With r2SCAN meta-GGA, we obtain for tetragonal CrAl₄ (I4/m) (remark: metallic, and in good metals electrons carry most of the heat) a K/μ of 1.86, a longitudinal acoustic velocity of 6.71 km/s, a S-wave velocity VS of 3.76 km/s, a mean acoustic wave velocity of 4.18 km/s, a Debye temperature θD of 504 K and a minimum phonon thermal conductivity of 1.3 W m⁻¹ K⁻¹.
Calculations on Zr5Pb3Ge (P63/mcm) with r2SCAN meta-GGA yield a theoretical energy gap including spin-orbit interaction of 0.00 eV.
Calculations on orthorhombic CsLiCu₂I₄ (I222) with r2SCAN+rVV10 yield a formation energy relative to the convex hull of 73 meV atom⁻¹, an E_coh of 2.88 eV atom⁻¹, a ρ of 4.30 g cm⁻³ and a SOC-corrected formation energy of -0.804 eV atom⁻¹.
With MACE-MPA-0 (machine-learned potential), we obtain for orthorhombic Cu₄Zn₂SiGeS₄Te₄ (Amm2) a V/N of 23 Å3/atom.
Calculations on monoclinic CaFeO₂Cl (C2/m) with r2SCAN+U shifted to the HSE06 gap yield a n (λ = 589 nm, E nearly ⊥ ab) of 1.86, an index of refraction at 13° to the a-axis for a wavelength of 589 nm of 1.96 and a refractive index for 589 nm light polarised at an angle of 12° to the b-axis of 1.99.
Calculations on monoclinic Li₂MnSiO₄ (Pc) with r2SCAN+U yield a formation energy relative to the convex hull of 7 meV atom⁻¹ and a ρ of 3.14 g cm⁻³.
Calculations on hole carriers in hexagonal LiBeSb (P6₃mc) with HSE06 + SOC yield a S at carrier concentration 1e+18 cm⁻³ and T = 300 K of 353 uV/K, a S at carrier concentration 1e+19 cm⁻³ and T = 300 K of 182 uV/K and a S at carrier concentration 1e+20 cm⁻³ and T = 300 K of 69 uV/K.
With DFT-LDA, we obtain for orthorhombic YGe₂ (Cmcm) (using the YSi₂ cell parameters) a density of states N(E) averaged over approximately EF ± 0.2 eV of 0.431 states/eV per atom.
Calculations on GdScO₃(110) (Pnma) on 4H SiC(11-20) with r2SCAN+rVV10 yield an interface separation energy of 2.89 J/m^2, a minimum distance across the interface d_min of 1.69 Å and an interface dipole barrier of -3.58 eV.
With r2SCAN+rVV10, we obtain for monoclinic CuSO₃ (C2/m) a bulk modulus K of 32 GPa.
With r2SCAN meta-GGA, we obtain for monoclinic AlHf₂O₃ (P2₁/m) an E_f of -2.6 eV atom⁻¹.
With HSE06 + SOC, we obtain for the InAlAs (43.75% In)/In₀.₅₆₂₅Al₀.₄₃₇₅As₀.₆₂₅P₀.₃₇₅ interface on a (001) InP substrate a ΔEc (In₀.₅₆₂₅Al₀.₄₃₇₅As₀.₆₂₅P₀.₃₇₅ relative to In₀.₄₃₇₅Al₀.₅₆₂₅As) of -0.012 eV, a ΔEv (In₀.₄₃₇₅Al₀.₅₆₂₅As relative to In₀.₅₆₂₅Al₀.₄₃₇₅As₀.₆₂₅P₀.₃₇₅) of 0.055 eV, a theoretical band gap Eg of In₀.₄₃₇₅Al₀.₅₆₂₅As of 1.528 eV and a theoretical band gap Eg of In₀.₅₆₂₅Al₀.₄₃₇₅As₀.₆₂₅P₀.₃₇₅ of 1.572 eV.